At the PBE level, stannite-type Cu2CdSnSe4 shows a volume of the unit cell of 413.6 Å³ and a number of atoms in the cell of 16.
At the PBEsol level, Si3Ge3N8 (R-3m) shows a volume of the unit cell (hexagonal axes) of 383.0 Å³ and a number of formula units Z of 3.